Computed values

r2SCAN+rVV10 run on palladium ditelluride [Cmce], (110) facet, terminated by Te over Pd finished: average surface stress (f_xx + f_yy)/2 (positive in tension) = 0.6 N/m
r2SCAN with HSE06 band edges run on wurtzite beryllium telluride [P6_3mc], Al_Be (remark: further charges may be stable) finished: (−/+) charge transition level above the VBM = 2.36 eV, (−/+) charge transition level below the CBM = 0.56 eV
r²SCAN run on Br2EuH2Yb [P4mm] finished: E_VBM − E_VBM(opposite spin) = 0.02 eV, E_CBM(opposite spin) − E_CBM = 0.08 eV
GGA-PBEsol run on Ni2Pd [Immm] finished: electron-phonon mass enhancement parameter λ of minority-spin carriers = 0.41, minority-spin transport electron-phonon coupling constant = 0.45
r²SCAN run on V6RuGa [Pm-3] finished: DOS at E_F = 0.83 per eV per atom
r²SCAN run on RuZn2 [I4_1/amd] finished: magnetic Curie temperature = 396 K, T_ord (mean field) = 539 K, Curie-Weiss temperature θ_CW = 539 K, width of the magnon spectrum = 481 meV
r2SCAN+U run on Rb2PbNpBr8 [P2/m] finished: magnetic moment per atom = 0.2 Bohr magnetons per atom
r²SCAN run on F6GaRb3 [Fm-3m] finished: D_calc = 4.00 g/cm3, energy relative to competing phases = 19 meV atom⁻¹, crystal binding energy relative to isolated atoms = 4.06 eV per atom
PBE0 run on MgCd3SeTe3 [R3m] finished: calculated bandgap = 2.3 eV
r²SCAN run on B2Na3O6Y [P2_1/c] finished: stiffness coefficient c46 = -8.8 GPa
r²SCAN run on FeGeSc [Pnnm] finished: cell volume per atom = 16 Å³ per atom
r²SCAN run on Sc3Ti [Imm2] finished: enthalpy of formation = 0.1 eV per atom
r2SCAN+SOC run on Cs2HgF4 [I4/mmm], electrons finished: Seebeck coefficient S at T = 300 K and doping concentration 1e+18 cm⁻³ = -435 μV K⁻¹, Seebeck coefficient S at T = 300 K and doping concentration 1e+19 cm⁻³ = -242 μV K⁻¹, Seebeck coefficient S at T = 300 K and doping concentration 1e+20 cm⁻³ = -86 μV K⁻¹, Seebeck coefficient S at T = 300 K and doping concentration 1e+21 cm⁻³ = -23 μV K⁻¹
r2SCAN+rVV10 run on Ba2Se3Y [C2/m] finished: mean Bader charge on barium atoms = 1.30 e, mean Bader charge on yttrium atoms = 1.88 e, mean Bader charge on selenium atoms = -1.49 e
r2SCAN+rVV10 with HSE06 band edges run on hexagonal Co (10-11)/ScAlO3 (110) (remark: this method failed a lab check: a barrier's change between two metals on one substrate) finished: Schottky barrier Φ_n = 2.34 eV, Schottky barrier Φ_p = 4.20 eV
r²SCAN run on Au2Nb2Ti [I4/mmm], at the lattice parameters of Nb2VAu2 finished: room-temperature resistivity = 38 μΩ·cm
HSE run on Al2AsSb [I-42d], As_i finished: (+/2+) charge transition level above the VBM = 0.11 eV, (+/2+) charge transition level below the CBM = 1.71 eV, (0/+) charge transition level above the VBM = 0.68 eV, (0/+) charge transition level below the CBM = 1.15 eV, (−/0) charge transition level above the VBM = 0.85 eV, (−/0) charge transition level below the CBM = 0.98 eV
HSE run on Na2MnVSe4 [P2/m] finished: calculated energy gap for one spin direction = 2.35 eV
r²SCAN run on Al2Co2IrMn2Ni [P-4m2] finished: Mn local moment = 3.29 Bohr magnetons, Ni local moment = 0.61 Bohr magnetons, Ir local moment = 0.08 Bohr magnetons, Al local moment = -0.08 Bohr magnetons
r²SCAN run on AgInTe3Zr [P2_1/m], (010) facet, 4.1 Å thick film finished: calculated direct gap E_g,dir = 1.343 eV
r2SCAN with HSE06 band edges run on Sn3O4 [P42/mbc], C on O's site, site 8h at 0.1 0.62 0, in the growth that favours it most (remark: further charges may be stable) finished: E_form at the VBM (q = 0) = 3.78 eV, E_form at the VBM (q = -1) = 4.47 eV, E_form at the VBM (q = -2) = 5.88 eV
r2SCAN+U run on CaO7Si2V [C2] finished: Si–O nearest-neighbor distance = 1.60 angstrom, V–O nearest-neighbor distance = 1.85 angstrom, Ca–O nearest-neighbor distance = 2.24 angstrom
r2SCAN+rVV10 run on Cl6Cs2LiRu [P-3m1] (remark: without LO-TO splitting) finished: highest Γ-point phonon frequency = 352 1/cm
r²SCAN run on Al2La8Mg [Immm] finished: intraband plasma frequency = 2.41 eV, rms electron group velocity at E_F = 2.30 ×10⁵ m/s, bulk resistivity × electron mean free path = 21.4 ×10⁻¹⁶ Ω m², lowest Drude plasma frequency = 2.31 eV, maximum plasma frequency = 2.55 eV, resistivity scaling figure of merit ρλ for the best axis = 18.9 ×10⁻¹⁶ Ω m²
r²SCAN run on Mg16MnAl12 [Cm] finished: magnetic moment per atom = 0.0 Bohr magnetons per atom
r²SCAN run on La2RhCu3Ge4 [P-4m2] finished: interband contribution to ε_2 at 3 eV = 9.6, interband contribution to ε_2 at 5 eV = 8.3
r²SCAN run on Ni4S4Ti [I-42m] finished: cell volume per atom = 16 Å³ per atom
r2SCAN+rVV10 run on 1T-tantalum(IV) sulfide finished: reflectance at a wavelength of 450 nm = 25 %, reflectance at a wavelength of 550 nm = 42 %, reflectance at a wavelength of 633 nm = 45 %, reflectance at a wavelength of 650 nm = 44 %
rVV10 run on Hf3S3Se2Te [P3m1] finished: elastic tensor component C33 = 42.26 GPa, elastic tensor component C44 = 10.24 GPa, Poisson's ratio ν_H in the Hill approximation = 0.242
MACE-MPA-0 (machine-learned potential) run on GaTaO4 [Cmmm] finished: lowest optical-branch frequency at the BZ center (negative for an imaginary mode) = 94.97 1/cm
r2SCAN-L run on AsBaNi [P-6m2] finished: enthalpy of formation = -0.8 eV per atom
r²SCAN run on amorphous Fe50Co31B13C6 (remark: a learned potential made the glass) finished: harmonic phonon specific heat at 100 K = 0.232 J/g·K, harmonic phonon specific heat at 150 K = 0.329 J/g·K, harmonic phonon specific heat at 200 K = 0.387 J/g·K, harmonic phonon specific heat at 250 K = 0.423 J/g·K, harmonic phonon specific heat at 300 K = 0.447 J/g·K, harmonic phonon specific heat at 400 K = 0.474 J/g·K